Computed values

We ran r²SCAN on tetragonal SnRh4ZrMg2 in P4/mmm and found that its unit cell volume (8 atoms) is 126.3 Å³. When orthorhombic Ga2Zn4Y in Cmmm is calculated with PET-OMAD-S (machine-learned potential), the unit cell volume is 231.7 Å³ and the number of atoms in the cell is 14. When monoclinic BiLaLi2Se2S2 in P2/m is calculated with r²SCAN, the unit cell volume (8 atoms) is 191.0 Å³. When trigonal GaCo3Fe2 in P-3m1 is calculated with GGA-PBEsol, the unit cell volume (Z = 2) is 133.3 Å³ and the volume per atom is 11.11 Å³. When triclinic PdHg7Ag16Ge8S32 in P1 is calculated with r²SCANh, the unit cell volume (Z = 1) is 1465 Å³ and the volume per atom is 22.89 Å³. We ran GGA-PBEsol on Mg2STe in R3m and found that its unit cell volume (hexagonal axes, 12 atoms) is 330.4 Å³. We ran r²SCAN on tetragonal Ga4BeRh5 in P4/mmm and found that its unit cell volume (10 atoms) is 129.5 Å³. When BaSr2ReO6 in I4/m is calculated with GGA-PBEsol, the unit cell volume is 308.7 Å³ and the number of formula units Z is 2.